Calculated properties

formula	symmetry	method	theoretical electronic band gap [eV]
KLiU₂S₄	Cmcm, #63	HSE06	0.68
Na₅TaS₄Cl₂	Amm2, #38	r2SCAN+rVV10	2.99